Simulation summary

r2SCAN meta-GGA gives Be3Ni9Si4 [P4/mmm, No. 123] a density of 6.96 g/cm³, an energy above competing phases of 28 meV/atom, a cohesive energy of 4.99 eV/atom and a states at Fermi level of 0.50 per eV per atom.
r2SCAN meta-GGA gives NiCu2 [P-3m1, No. 164] a density of 9.304 g/cm³, a mean distance to the nearest neighbour of 2.490 Å, a lattice constant a of 2.496 Å, a lattice constant c of 6.148 Å and a mean distance from the Cu site to its 12 nearest neighbours of 2.504 Å.
r2SCAN meta-GGA gives AlPtMn [P6_3/mmc, No. 194] a density of 10.30 g/cm³, an energy above competing phases of -14 meV/atom, a cohesive energy of 5.00 eV/atom and a states at Fermi level of 0.31 per eV per atom.
r2SCAN meta-GGA gives BGaAlP3 [P3m1] a density of 3.176 g/cm³, a mean distance to the nearest neighbour of 2.165 Å, a lattice constant a of 3.655 Å, a lattice constant c of 9.060 Å and a mean distance from the B site to its 4 nearest neighbours of 2.138 Å.
r2SCAN meta-GGA predicts that ScSi3N5 [P21/m] has a density of 3.23 g/cm³, an energy above competing phases of 72 meV/atom and a cohesive energy of 6.07 eV/atom.
r2SCAN+rVV10 predicts that amorphous Ge32Si29Te39 (remark: a learned potential made the glass) has a density of 4.69 g/cm³.
r2SCAN meta-GGA predicts that BaSnTe2 [R-3m] has a density of 5.53 g/cm³, an energy above competing phases of 71 meV/atom and a cohesive energy of 3.58 eV/atom.
r2SCAN+rVV10 gives Hf6Sc13RbS32 [P-1, No. 2] a density of 3.82 g/cm³ and a cohesive energy of 5.78 eV/atom.
r2SCAN meta-GGA gives WNb4BaKO9 [P4mm, No. 99] a density of 7.02 g/cm³, a cohesive energy of 6.46 eV/atom and a states at Fermi level of 0.141 per eV per atom.
r2SCAN meta-GGA gives Pb2Os5Na3 [P-3, No. 147] a density of 10.01 g/cm³, an energy above competing phases of 203 meV/atom, a cohesive energy of 4.87 eV/atom and a states at Fermi level of 0.64 per eV per atom.
r2SCAN meta-GGA predicts that LaRu2B2 [Fddd] has a density of 7.97 g/cm³, an energy above competing phases of -65 meV/atom, a cohesive energy of 6.36 eV/atom and a states at Fermi level of 0.38 per eV per atom.
r2SCAN+rVV10 predicts that amorphous Zr0.78Ti0.22O2 (remark: a learned potential made the glass) has a density of 5.283 g/cm³, a Young's modulus of 141.251 GPa, a mean coordination of the cations of 6.485, a mean bond length of 2.103 Å and a formation energy of -3.588 eV/atom.
r2SCAN+rVV10 gives TlNaTe [P4/nmm, No. 129] a density of 6.19 g/cm³, an energy above competing phases of 36 meV/atom and a cohesive energy of 2.68 eV/atom.
r2SCAN meta-GGA predicts that Ga7Rh4Cr2 [R-3m, No. 166] has a density of 8.86 g/cm³, an energy above competing phases of 16 meV/atom, a cohesive energy of 4.25 eV/atom and a states at Fermi level of 0.29 per eV per atom.
r2SCAN meta-GGA gives HfO2 [Pbcn] a density of 9.51 g/cm³, an energy above competing phases of 27 meV/atom and a cohesive energy of 7.79 eV/atom. Experiment gives HfO2 (monoclinic, P21/c) a cohesive energy of 7.6959 eV per atom (0 K). Experiment gives HfO2 (phase not stated) a density of 10.108 g/cm³ (X-ray diffraction).
r2SCAN meta-GGA predicts that SrGa4O7 [C2/c] has a density of 4.65 g/cm³, an energy above competing phases of 4 meV/atom and a cohesive energy of 5.06 eV/atom.
r2SCAN meta-GGA predicts that ordered HgS0.5Se0.5 [P-4m2, No. 115] has a density of 7.660 g/cm³, a mean distance to the nearest neighbour of 2.611 Å, a lattice constant a of 4.284 Å, a lattice constant c of 12.10 Å and a mean distance from the Hg site to its 4 nearest neighbours of 2.623 Å.
r2SCAN meta-GGA predicts that Cu3PdCa4 [Pmm2, No. 25] has a density of 4.04 g/cm³, an energy above competing phases of 8 meV/atom, a cohesive energy of 3.29 eV/atom and a states at Fermi level of 0.38 per eV per atom.
r2SCAN+rVV10 gives zinc blende technetium mononitride a density of 7.92 g/cm³, an energy above competing phases of 172 meV/atom, a cohesive energy of 5.76 eV/atom and a states at Fermi level of 0.43 per eV per atom.
r2SCAN meta-GGA predicts that TlAgF4 [P21/c] has a density of 7.07 g/cm³, an energy above competing phases of 20 meV/atom and a cohesive energy of 3.14 eV/atom.
r2SCAN+rVV10 predicts that amorphous Ti0.58Nb0.42O2.21 (remark: a learned potential made the glass) has a density of 4.119 g/cm³, a Young's modulus of 94.417 GPa, a mean coordination of the cations of 5.581, a mean bond length of 1.945 Å and a formation energy of -3.079 eV/atom.
r2SCAN+rVV10 gives ordered MgSn0.5Si0.5P2 [I-4, No. 82] a density of 2.92 g/cm³, an energy above competing phases of 4 meV/atom and a cohesive energy of 3.72 eV/atom.
r2SCAN+rVV10 predicts that amorphous silicon oxynitride (N/(N+O) = 0.21) (remark: a learned potential made the glass) has a density of 2.33 g/cm³.
r2SCAN meta-GGA gives half-Heusler InLiGe a density of 5.12 g/cm³, an energy above competing phases of -71 meV/atom, a cohesive energy of 2.95 eV/atom and a states at Fermi level of 0.00 per eV per atom.
r2SCAN meta-GGA predicts that SrB2O3F2 [P321, No. 150] has a density of 4.19 g/cm³ and a cohesive energy of 6.22 eV/atom.
r2SCAN+rVV10 predicts that amorphous Ga0.5Si0.3W0.2O1.95 (remark: a learned potential made the glass) has a density of 4.30 g/cm³.
r2SCAN+rVV10 gives Tc2O3Cl4 [C2/m, No. 12] a density of 3.52 g/cm³.
r2SCAN meta-GGA gives Ba3SrLa4V8O24 [P4/mmm] a density of 6.43 g/cm³, an energy above competing phases of -1 meV/atom and a cohesive energy of 6.40 eV/atom.
r2SCAN+rVV10 predicts that amorphous Hf0.5Si0.24Ba0.15Ti0.11O1.85 (remark: a learned potential made the glass) has a density of 6.32 g/cm³.
r2SCAN meta-GGA gives PdTe2 [P-3m1] a density of 7.99 g/cm³, an energy above competing phases of -54 meV/atom, a cohesive energy of 3.21 eV/atom and a states at Fermi level of 0.47 per eV per atom. When PdTe2 (P-3m1) is measured, the density is 8.33 g/cm³ (Cd(OH)2 (C6) type, single crystal, pycnometry).
a learned potential predicts that amorphous Ge0.35Si0.13Sb0.11Te0.115Se0.295 has a density of 4.574 g/cm³, a number density of 34.246 atoms/nm³ and a mean coordination of 3.141.
r2SCAN+rVV10 predicts that Cs2SrCdBiAs [Pmc21] has a density of 5.84 g/cm³, an energy above competing phases of 55 meV/atom and a cohesive energy of 2.46 eV/atom.